Computed values

r-BN (R3m) was studied in vdW-DF-cx, where its unit-cell volume (hexagonal axes) equals 51.34 Å³, its number of atoms in the cell equals 6 and its volume per atom equals 8.556 Å³.

RhPt2Zn (C2/m, No. 12) was studied in r2SCAN, where its conventional cell volume (8 atoms) equals 114.8 Å³ and its volume per atom equals 14.35 Å³.